Calculated properties

Q: What does HSE06 + spin-orbit coupling give for mobile holes (h⁺) in BK2NaP2 (space group C2/m)?
A: The absolute Seebeck coefficient S(T = 600 K) at doping level N = 1e+18 cm⁻³ is 685 uV/K, the absolute Seebeck coefficient S(T = 600 K) at doping level N = 1e+19 cm⁻³ is 487 uV/K, the absolute Seebeck coefficient S(T = 600 K) at doping level N = 1e+20 cm⁻³ is 290 uV/K and the absolute Seebeck coefficient S(T = 600 K) at doping level N = 1e+21 cm⁻³ is 106 uV/K.

Task: estimate the HSE06 + spin-orbit coupling result for holes in Sr3In4Pb (space group Cmcm).
Answer: absolute Seebeck coefficient S(T = 600 K) at doping level N = 1e+18 cm⁻³ 3 uV/K, absolute Seebeck coefficient S(T = 600 K) at doping level N = 1e+19 cm⁻³ 4 uV/K, absolute Seebeck coefficient S(T = 600 K) at doping level N = 1e+20 cm⁻³ 5 uV/K and absolute Seebeck coefficient S(T = 600 K) at doping level N = 1e+21 cm⁻³ 18 uV/K